Simulation summary

According to r2SCAN+rVV10, Rb₂TlInCl₆ in P2₁/c, #14 has an electric field gradient (EFG) Vzz at rubidium nuclei of -1.98 ×10²¹ V/m², a (Vxx − Vyy)/Vzz at the Rb site of 0.32, an abs(CQ) for Rb of 6.38 MHz, a highest-frequency Rb NQR line of 3.24 MHz, an electric field gradient (EFG) Vzz at thallium nuclei of 3.04 ×10²¹ V/m² and a (Vxx − Vyy)/Vzz at the Tl site of 0.29.
According to r²SCAN, Sr2Ir3CuGa4 in P-4m2 has an electric field gradient (EFG) Vzz at strontium nuclei of -2.51 ×10²¹ V/m², a (Vxx − Vyy)/Vzz at the Sr site of 0.90, an abs(CQ) for Sr of 18.5 MHz, a highest-frequency Sr NQR line of 2.88 MHz, an electric field gradient (EFG) Vzz at copper nuclei of 5.59 ×10²¹ V/m² and a (Vxx − Vyy)/Vzz at the Cu site of 0.00.